DFT results

- trigonal Ti6O(0001)/cubic BN(111)B stack: r2SCAN+rVV10 d_min (film–substrate) 2.05 angstrom, interface dipole -0.876 eV
- C18H4Cl4N4S4 (space group P-1): DD-RSH-CAM calculated smallest valence-to-conduction band gap at the same k-point 2.816 eV